Computed values

When Li4Ni7O14 (space group P-1) is calculated with r2SCAN+U, the ⟨V_Bader⟩(Li) is 3.0 Å3, the ⟨V_Bader⟩(Ni) is 7.1 Å3 and the ⟨V_Bader⟩(O) is 12.1 Å3.

When In2SrP2 (space group P63/mmc, hexagonal) (absolute temperature 600 K) is calculated with r2SCAN+rVV10, the lattice thermal conductivity κL in the a direction is 4.0 W m-1 K-1, the κph ∥ b is 4.0 W m-1 K-1 and the lattice thermal conductivity along the c axis is 2.8 W m-1 K-1.

We ran hybrid DFT (HSE06) on interstitial O in Ca2Ta2O7 (space group C2/m) and found that its (−2/−1) CTL above the VBM is 3.42 eV and its (−2/−1) CTL below the CBM is 2.83 eV.

We ran r2SCAN+rVV10 on La6SeCl8 (space group R-3, rhombohedral) and found that its imaginary dielectric function ε2 (interband only) at 0.5 eV is 20, its imaginary dielectric function ε2 (interband only) at 0.75 eV is 6.9, its imaginary dielectric function ε2 (interband only) at 1 eV is 5.4, its imaginary dielectric function ε2 (interband only) at 1.25 eV is 4.8, its imaginary dielectric function ε2 (interband only) at 1.5 eV is 7.7 and its imaginary dielectric function ε2 (interband only) at 2 eV is 9.3.

We ran hybrid DFT (HSE06) on AgLuS2 (space group I41md, tetragonal) (under 6 GPa pressure) and found that its ΔV/V is -7.657 %.

We ran DFT-PBEsol on Sr2SO5 (space group C2, monoclinic) and found that its orientationally averaged effective hole mass (harmonic average) is 1.565 m₀, its VRH shear modulus G is 12.28 GPa, its Young's modulus E in the Hill approximation is 34.49 GPa, its highest Γ-point phonon frequency of the simulation cell is 887.1 cm-1, its ν_VRH is 0.404 and its speed of sound (longitudinal, polycrystalline) is 4.408 km s⁻¹.

When Sn2Sc4CN (space group P-3m1, trigonal) is calculated with DFT (r2SCAN), the resistivity temperature coefficient α at 300 K is 0.38 % per K, the ρ(77 K) is 4.0 micro-ohm cm, the 8 nm wire resistivity at 300 K along the best of three axes is 25 micro-ohm cm, the current-weighted electron mean free path at 300 K is 8.2 nm, the Drude momentum relaxation time at 300 K is 11 fs and the electronic thermal conductivity from the Wiedemann–Franz law at 300 K is 31 W m-1 K-1.

We ran DFT (r2SCAN) on RhSr2 (space group Fm-3m, cubic) and found that its bulk modulus is 34 GPa.

We ran r2SCAN+rVV10 on GeO (space group I4/m, tetragonal) (remark: elastically unstable) and found that its density is 4.33 g/cc.

When Ti2Zr3NbN6 (space group P-3m1, trigonal) is calculated with PET-OMat-S (machine-learned potential), the frequency of the lowest Γ-point optical mode (negative values denote imaginary frequencies) is 90.84 cm-1.

When ZrNiAs (space group P63/mmc) is calculated with DFT (r2SCAN), the number of electrons in occupied 4d states per Zr atom is 3.2, the DOS-weighted average of E − EF over occupied Zr 4d states is -3.15 eV, the number of electrons in occupied 3d states per Ni atom is 8.8, the DOS-weighted average of E − EF over occupied Ni 3d states is -2.52 eV, the number of electrons in occupied 4s states per As atom is 1.5 and the DOS-weighted average of E − EF over occupied As 4s states is -12.56 eV.

When SrRuTeO6 (space group P312) is calculated with DFT-PBEsol, the formation energy per atom is -1.60 eV atom⁻¹.

We ran DFT (r2SCAN) on InTiNbO6 (space group P-31c) and found that its elastic constant C11 is 355 GPa, its elastic constant C12 is 160 GPa, its elastic constant C13 is 118 GPa, its elastic constant C33 is 217 GPa, its elastic constant C44 is 79.8 GPa and its elastic constant C15 is 4.9 GPa.

When Ca(NH3)2(BH4)2 (space group Pbcn) is calculated with r2SCAN+rVV10, the elastic constant C11 is 36.0 GPa, the elastic constant C12 is 12.9 GPa, the elastic constant C13 is 11.6 GPa, the elastic constant C22 is 37.1 GPa, the elastic constant C23 is 14.1 GPa and the elastic constant C33 is 35.2 GPa.

We ran DFT (r2SCAN) on Mg3Ga (space group Pm-3m) and found that its density of states within about 0.2 eV of the Fermi energy is 0.363 states/eV per atom and its mean Fermi velocity ⟨vF⟩ is 10.44 10⁵ m/s.

When GaZn4Ba5 (space group P4/mmm, tetragonal) is calculated with DFT (r2SCAN), the reflectivity at 450 nm is 66 %, the reflectivity at 550 nm is 63 %, the reflectivity at 633 nm is 57 % and the reflectivity at 650 nm is 56 %.

We ran DFT (r2SCAN) on Pd2BaLiGe2 (space group P-3m1, trigonal) and found that its number of electrons in occupied 5p states per Ba atom is 6.0, its DOS-weighted average of E − EF over occupied Ba 5p states is -13.76 eV, its number of electrons in occupied 4d states per Pd atom is 9.3, its DOS-weighted average of E − EF over occupied Pd 4d states is -3.50 eV, its number of electrons in occupied 4s states per Ge atom is 1.6 and its DOS-weighted average of E − EF over occupied Ge 4s states is -8.55 eV.

We ran DFT (r2SCAN) on ScAg6Al6 (space group Immm) and found that its resistivity × MFP, worst axis is 27.1 ×10⁻¹⁶ Ω m².

We ran r2SCAN with HSE06 band edges on F incorporated on the O sublattice (FO) in SnTiBa2O6 (space group Fm-3m, cubic) (at the chemical potential limit most favorable to the defect) (remark: further charges may be stable) and found that its defect formation energy of the +1 charge state for EF at the valence band edge is -2.22 eV, its defect formation energy of the 0 charge state for EF at the valence band edge is 1.39 eV and its defect formation energy of the -1 charge state for EF at the valence band edge is 5.92 eV.

We ran rVV10 on YAG (Y3Al5O12) (space group Ia-3d) and found that its shear modulus (isotropic average) is 104 GPa, its polycrystalline Young's modulus E is 259 GPa, its isotropic Poisson's ratio is 0.248, its c11 is 307 GPa, its c12 is 104 GPa and its c13 is 104 GPa. As measured, Y3Al5O12 (Ia-3d) has a shear modulus of 115.7 GPa (ceramic), a Young's modulus of 300 GPa (ceramic), a Poisson's ratio of 0.246 (ceramic), a C11 of 333 GPa (cubic) and a C12 of 113 GPa (cubic).

When TaGaO4 (space group Cmmm, orthorhombic) is calculated with r2SCAN shifted to the HSE06 gap, the direct absorption onset at α = 1 μm⁻¹ is 4.27 eV, the calculated excess of the optical onset over the energy gap is 0.64 eV, the direct absorption onset at α = 10 μm⁻¹ is 5.71 eV, the α at 589 nm (direct transitions only) is 0.00 per μm and the maximum theoretical PV efficiency for a 0.5-micrometer-thick absorber (direct absorption only) is 0.0 %.

We ran DFT (r2SCAN) on Sr2CaPt (space group Pnma) and found that its shear modulus μ is 12.2 GPa, its elastic modulus is 31.8 GPa, its lateral contraction ratio ν is 0.30, its density is 4.81 g/cc, its bulk modulus of elasticity is 25.3 GPa and its universal elastic anisotropy (AU) is 1.4.

We ran DFT (r2SCAN) on Sc2ZnS4 (space group Fd-3m, cubic) and found that its dimensionless Fröhlich coupling strength for electrons is 0.808, its polaron binding energy for electrons is 36 meV, its effective mass of the electron polaron is 0.36 m₀, its hole Fröhlich parameter αh is 1.23, its hole polaron binding energy is 55 meV and its polaron-renormalised hole mass is 1.0 m₀.

When Pb2AsF10H (space group P-1, triclinic) is calculated with r2SCAN+rVV10, the mean Bader effective charge QB of Pb is 1.65 e, the mean Bader effective charge QB of As is 3.27 e, the mean Bader effective charge QB of H is 0.74 e and the mean Bader effective charge QB of F is -0.73 e.

When Rh3Ca2P2 (space group C2/m, monoclinic) is calculated with DFT (r2SCAN), the number of electrons in occupied 4d states per Rh atom is 8.5, the DOS-weighted average of E − EF over occupied Rh 4d states is -2.66 eV, the number of electrons in occupied 3p states per P atom is 3.8 and the DOS-weighted average of E − EF over occupied P 3p states is -4.53 eV.

We ran DFT-PBEsol on LiKRbP (space group P63mc, hexagonal) (remark: doubtful: the gap is so narrow that the bands may be inverted) and found that its orientationally averaged effective hole mass (harmonic average) is 1.002 m₀.

When TlSmMo2O8 (space group P4/nnc) is calculated with DFT (r2SCAN), the elastic constant C11 is 82.7 GPa, the elastic constant C12 is 28.0 GPa, the elastic constant C13 is 45.1 GPa, the elastic constant C33 is 111 GPa, the elastic constant C44 is 41.0 GPa and the elastic constant C66 is 27.0 GPa.

When Y2ZnS4 (space group Fd-3m) is calculated with r2SCAN+SOC (remark: The undoped crystal's own electrons and holes change the coefficient by 10 μV/K or more up to 10¹⁸ per cm³ at 900 K, and the second set's often at heavier doping and lower temperature too. Those values hang on the gap, and on giving electrons and holes the same relaxation time. r2SCAN usually makes a gap too narrow. HSE06 gives these bands a gap of 1.61 eV), the electrical conductivity per relaxation time σ/τ of the undoped material at 600 K is 0.00018 ×10¹⁸ per Ω m s and the electrical conductivity per relaxation time σ/τ of the undoped material at 900 K is 0.010 ×10¹⁸ per Ω m s.

We ran DFT (r2SCAN) on the interchange of one Ba atom and one Gd atom in CaFe2O4-type Gd2BaO4 (charge: 0) and found that its close anti-site pair energy is 2.04 eV.

We ran DFT (r2SCAN) on ScPb4Sb3O13 (space group R3m, rhombohedral) and found that its K/G is 1.84, its compressional wave velocity is 5.47 km s⁻¹, its speed of sound (transverse waves) is 3.07 km s⁻¹, its Debye sound velocity vD is 3.42 km s⁻¹, its θ_Debye is 421 K and its glass limit of κ_lat is 1.1 W m-1 K-1.

We ran DFT-PBEsol on TiZr2C3 (space group I4/mmm, tetragonal) and found that its density of states within about 0.4 eV of the Fermi energy is 0.157 states/eV per atom.

We ran rev-vdW-DF2 on ReMoTe4 (space group P-6m2, hexagonal) (under 6 GPa pressure) and found that its calculated E_gap is 0.00 eV.